formula & theory & remark & thermal conductivity (Allen-Feldman, 300 K) [W/m·K] & α(300 K) [mm²/s] \\
\hline
amorphous HfLaSiON (27.4 at.% Hf, 9 at.% La, 2.7 at.% Si, 34.7 at.% O and 26.1 at.% N) & r²SCAN+rVV10 & a learned potential made the glass; this method failed its lab check; its conductivities tend to be low & 0.726 & 0.319 \\
amorphous C:H (28 at.% H, ρ = 2.498 g/cm³) & r²SCAN+rVV10 & a learned potential made the glass; the glass is under strong stress; this method failed its lab check; its conductivities tend to be low & 1.73 & 0.889 \\
amorphous zinc germanium tungsten gallium oxide (Ge/(Zn+Ge+W+Ga) = 0.29, W/(Zn+Ge+W+Ga) = 0.2, Ga/(Zn+Ge+W+Ga) = 0.09) & r²SCAN+rVV10 & a learned potential made the glass; this method failed its lab check; its conductivities tend to be low & 0.609 & 0.266 \\
amorphous SiAlON (26.4 at.% Si, 13 at.% Al, 37.6 at.% O and 23.1 at.% N) & r²SCAN+rVV10 & a learned potential made the glass; this method failed its lab check; its conductivities tend to be low & 1.20 & 0.582 \\
amorphous Si22In17Te61 & r²SCAN+rVV10 & a learned potential made the glass; this method failed its lab check; its conductivities tend to be low & 0.117 & 0.106 \\
amorphous Zr-Ge-Te-O (cation ratio Zr:Ge:Te = 32:5:63) & r²SCAN+rVV10 & a learned potential made the glass; this method failed its lab check; its conductivities tend to be low & 0.576 & 0.278 \\
amorphous aluminum silicon yttrium oxide (Si/(Al+Si+Y) = 0.36, Y/(Al+Si+Y) = 0.07) & r²SCAN+rVV10 & a learned potential made the glass; this method failed its lab check; its conductivities tend to be low & 1.06 & 0.496 \\
amorphous lanthanum strontium oxide (Sr/(La+Sr) = 0.5) & r²SCAN+rVV10 & a learned potential made the glass; this method failed its lab check; its conductivities tend to be low & 0.672 & 0.349 \\
amorphous Ge-S-Te (27 at.% S and 23 at.% Te, balance Ge) & r²SCAN+rVV10 & a learned potential made the glass; this method failed its lab check; its conductivities tend to be low & 0.194 & 0.133 \\
amorphous C:H (44 at.% H, ρ = 1.587 g/cm³) & r²SCAN+rVV10 & a learned potential made the glass; this method failed its lab check; its conductivities tend to be low & 0.759 & 0.444 \\
amorphous tantalum yttrium hafnium oxide (Y/(Ta+Y+Hf) = 0.37, Hf/(Ta+Y+Hf) = 0.05) & r²SCAN+rVV10 & a learned potential made the glass; this method failed its lab check; its conductivities tend to be low & 0.757 & 0.326 \\
amorphous Ti83Pb17 oxide & r²SCAN+rVV10 & a learned potential made the glass; this method failed its lab check; its conductivities tend to be low & 0.966 & 0.391 \\
amorphous hafnium magnesium aluminum oxide (Mg/(Hf+Mg+Al) = 0.18, Al/(Hf+Mg+Al) = 0.17) & r²SCAN+rVV10 & a learned potential made the glass; this method failed its lab check; its conductivities tend to be low & 0.836 & 0.324 \\
amorphous hafnium tantalum lutetium oxide (Ta/(Hf+Ta+Lu) = 0.3, Lu/(Hf+Ta+Lu) = 0.27) & r²SCAN+rVV10 & a learned potential made the glass; this method failed its lab check; its conductivities tend to be low & 0.757 & 0.310 \\
amorphous HfBaON (30.5 at.% Hf, 11.3 at.% Ba, 29.7 at.% O and 28.5 at.% N) & r²SCAN+rVV10 & a learned potential made the glass; this method failed its lab check; its conductivities tend to be low & 0.597 & 0.291 \\
amorphous SiC$_{9.444}$N$_{0.667}$ (ρ = 3.176 g/cm³) & r²SCAN+rVV10 & a learned potential made the glass; the glass is under strong stress; this method failed its lab check; its conductivities tend to be low & 1.82 & 0.854 \\
amorphous Sn46In27Hf16Ga11 oxide & r²SCAN+rVV10 & a learned potential made the glass; this method failed its lab check; its conductivities tend to be low & 0.799 & 0.322 \\
amorphous AsTe$_3$Se$_6$ & r²SCAN+rVV10 & a learned potential made the glass; this method failed its lab check; its conductivities tend to be low & 0.136 & 0.109 \\
amorphous Te-Se-P-Ge (35 at.% Se, 15 at.% P and 5 at.% Ge, balance Te) & r²SCAN+rVV10 & a learned potential made the glass; this method failed its lab check; its conductivities tend to be low & 0.135 & 0.110 \\
amorphous indium magnesium zinc oxide (Mg/(In+Mg+Zn) = 0.2, Zn/(In+Mg+Zn) = 0.19) & r²SCAN+rVV10 & a learned potential made the glass; this method failed its lab check; its conductivities tend to be low & 0.763 & 0.301 \\
amorphous indium germanium oxide (Ge/(In+Ge) = 0.29) & r²SCAN+rVV10 & a learned potential made the glass; this method failed its lab check; its conductivities tend to be low & 0.715 & 0.294 \\
amorphous Si91Mg9 oxynitride with 82% N & r²SCAN+rVV10 & a learned potential made the glass; this method failed its lab check; its conductivities tend to be low & 1.32 & 0.635 \\
amorphous zinc aluminum indium zirconium oxide (Al/(Zn+Al+In+Zr) = 0.25, In/(Zn+Al+In+Zr) = 0.25, Zr/(Zn+Al+In+Zr) = 0.18) & r²SCAN+rVV10 & a learned potential made the glass; this method failed its lab check; its conductivities tend to be low & 0.818 & 0.325 \\
amorphous Ge23Se77 & r²SCAN+rVV10 & a learned potential made the glass; this method failed its lab check; its conductivities tend to be low & 0.141 & 0.111 \\
amorphous Se-As-Ag-Ge (29 at.% As, 22 at.% Ag and 19 at.% Ge, balance Se) & r²SCAN+rVV10 & a learned potential made the glass; this method failed its lab check; its conductivities tend to be low & 0.208 & 0.124 \\
amorphous Si$_{0.935}$N$_{0.065}$:H (23 at.% H, ρ = 2.195 g/cm³) & r²SCAN+rVV10 & a learned potential made the glass; this method failed its lab check; its conductivities tend to be low & 0.591 & 0.336 \\
amorphous Si85Al9Sr6 oxide & r²SCAN+rVV10 & a learned potential made the glass; this method failed its lab check; its conductivities tend to be low & 0.895 & 0.522 \\
amorphous HfZrON (19.9 at.% Hf, 16.9 at.% Zr, 42.3 at.% O and 20.9 at.% N) & r²SCAN+rVV10 & a learned potential made the glass; this method failed its lab check; its conductivities tend to be low & 0.849 & 0.348 \\
97.4SiO$_{2}$-2.6La$_{2}$O$_{3}$ glass (mol%) & r²SCAN+rVV10 & a learned potential made the glass; the cells have voids; this method failed its lab check; its conductivities tend to be low & 0.856 & 0.528 \\
amorphous Al62Hf38 oxide & r²SCAN+rVV10 & a learned potential made the glass; this method failed its lab check; its conductivities tend to be low & 0.954 & 0.379 \\
amorphous Zn54Ge26W20 oxide & r²SCAN+rVV10 & a learned potential made the glass; this method failed its lab check; its conductivities tend to be low & 0.580 & 0.248 \\
amorphous Se-Sb-Ge-S (28 at.% Sb, 10 at.% Ge and 10 at.% S, balance Se) & r²SCAN+rVV10 & a learned potential made the glass; this method failed its lab check; its conductivities tend to be low & 0.154 & 0.119 \\